DFT results

compound & space group & system & theory & result \\
\hline
hexagonal B1 Bi1 Ca3 O3 & P6$_{3}$/mmc & on the lattice of Ca3BSbO3 & r2SCAN meta-GGA & static dielectric constant κ 12.5 \\
cubic Cr5 Se8 Zn1 & F$\bar{4}$3m & - & r2SCAN meta-GGA & closest Zn–Se contact distance 2.46 Å; closest Cr–Se contact distance 2.47 Å \\